DFT results

formula	symmetry	case	method	remark	result
Bi3Ga2IrO9	P-1	-	r2SCAN+D3	-	E_exfol 22.6 meV/Å²
ZnIn2SnSb4	I-42m	holes	HSE06 + SOC	-	peak relaxation-time-normalized power factor at 900 K with S at least 100 μV K⁻¹ in absolute value 25 ×10¹⁰ W/(m K² s)
In2Ta3Te6	R32	-	r2SCAN+rVV10	-	shear elastic modulus 29.3 GPa; modulus of elasticity 71.6 GPa; Poisson's ratio σ 0.22; density ρ 8.24 g/cm³; B 42.1 GPa; universal elastic anisotropy index 0.36
ErScS3	Pnma	-	r2SCAN meta-GGA	-	maximum Pockels coefficient r_max 0.00 pm/V; largest product of the cubed refractive index and the Pockels coefficient 0.00 pm/V; highest n³r normalized by the relative permittivity in the field direction 0.00 pm/V
Cs3TaSe4	Pnma	T = 300 K	r2SCAN+rVV10	-	phonon frequency at 50% of cumulative κ_lat (grain size 100 nm) 22 cm⁻¹; phonon frequency at 90% of cumulative κ_lat (grain size 100 nm) 66 cm⁻¹
ScTiSnN	P6_3mc	-	optB88-vdW	doubtful: it includes the strain energy of another functional's geometry	E_f -1.27 eV/atom
cubic perovskite KZnF3	-	-	r2SCAN meta-GGA	-	potassium electric field gradient (Vzz) 0.00 ×10²¹ V/m²; zinc electric field gradient (Vzz) 0.00 ×10²¹ V/m²; fluorine electric field gradient (Vzz) 9.29 ×10²¹ V/m²; (Vxx − Vyy)/Vzz at the F site 0.00
HfAt2O7	Cmcm	-	r2SCAN shifted to the HSE06 gap + SOC	-	direct absorption edge (α = 1 μm⁻¹) 3.18 eV; calculated absorption onset energy minus bandgap 0.09 eV; direct absorption edge (α = 10 μm⁻¹) 3.27 eV; coefficient of direct absorption for 589 nm light 0.00 per μm; ideal solar cell efficiency for a 0.5 μm thick absorber with direct absorption only 2.8 %
K2HfH6	P-62m	+1.5% biaxial strain in the (0001) plane	rSCAN	-	volume per atom 12.7 A^3/atom
AgHg2PdF8	P2/m	-	r2SCAN shifted to the HSE06 gap	-	calculated absorption onset energy minus bandgap 0.03 eV; direct absorption edge (α = 10 μm⁻¹) 2.27 eV; coefficient of direct absorption for 589 nm light 3.9 per μm; ideal solar cell efficiency for a 0.5 μm thick absorber with direct absorption only 23.6 %
Na4TlCl5	Immm	-	r2SCAN+rVV10	-	E_f -1.92 eV/atom
V2AlN	P6_3/mmc	-	r2SCAN meta-GGA	-	shear elastic modulus 134 GPa; modulus of elasticity 318 GPa
Sr2In2O2Te3	C2/m	-	SevenNet-l3i5 (machine-learned potential)	-	frequency of the lowest Γ-point optical mode (negative values denote imaginary frequencies) 17.67 cm⁻¹
P42/mnm RuIn3(101) on P-4m2 InGaAs2(100) [zincblende (110)]	-	-	r2SCAN+rVV10	-	work of interfacial separation 1.37 J m-2; shortest nearest-neighbor distance across the interface 2.62 Å; interface dipole (ID) -0.597 eV
KFeTeO6	P312	-	r2SCAN+U shifted to the HSE06 gap	-	long-wavelength index of refraction 2.17; optical dielectric constant 4.71; index of refraction at 589 nm 2.41; static electronic birefringence 0.288; birefringence at 589 nm 0.436; constringence 4.4
RbScP2S7	C2	-	HSE06 hybrid DFT	-	calculated minimum vertical gap between the valence and conduction bands 3.12 eV; bandgap calculated with spin–orbit coupling (SOC) 3.12 eV